PET-MAD-S 1.6 (machine-learned potential) predicts that Ti2Nb2C3N [I4/mmm] has a unit cell volume of 170.4 Å³ and a number of formula units Z of 2.

PET-OMAD-S (machine-learned potential) gives La2Pd4GaAl3 [P-4m2] a unit cell volume of 191.7 Å³ and a number of formula units Z of 1.

r2SCAN+SOC gives ScPd2Sb [I4/mmm] a unit cell volume (Z = 2) of 141.6 Å³.

LDA predicts that lanthanum yttrium oxide (LaYO₃) [P6̄m2] has a unit cell volume (Z = 1) of 99.19 Å³.

AM05 gives TaRuNiAl [P4mm] a unit cell volume of 55.06 Å³ and a number of formula units Z of 1.

PET-MAD-S 1.6 (machine-learned potential) gives In2BPSb2 [C2/m] a unit cell volume of 564.9 Å³, a number of formula units Z of 4 and a volume per atom of 23.54 Å³.

PBEsol gives LaCu₂Au [P4/mmm] a unit cell volume (Z = 1) of 77.43 Å³.

PBEsol predicts that ordered Hf₀.₂₅Ti₀.₇₅C [Pmmm] has a unit cell volume (8 atoms) of 87.23 Å³.

WC predicts that Sc [Fm-3m] has a unit cell volume (4 atoms) of 94.29 Å³.

PET-OMat-S (machine-learned potential) gives HgZn5 [P-62m] a unit cell volume of 101.2 Å³ and a number of formula units Z of 1.

PET-MAD-S 1.6 (machine-learned potential) predicts that NbWO4 [Pmn21] has a unit cell volume of 136.3 Å³ and a number of formula units Z of 2.

MACE-MPA-0 (machine-learned potential) gives Hg₃S₂Se [P3̄m1] a unit cell volume of 136.8 Å³ and a number of atoms in the cell of 6.

PBEsol gives Sc₃Fe₂Ru₆Ni [R3̄m] a unit cell volume (hexagonal axes) of 537.8 Å³, a number of formula units Z of 3 and a volume per atom of 14.94 Å³.

PBEsol gives Y₃CoZn₂ [P4/mmm] a unit cell volume of 122.7 Å³ and a number of formula units Z of 1.

r2SCANh predicts that Zn4Ti3Mo3O16 [Pmc21] has a unit cell volume (52 atoms) of 566.3 Å³ and a volume per atom of 10.89 Å³.

PBEsol predicts that Mn₅N [P6̄m2] has a unit cell volume (Z = 1) of 56.52 Å³.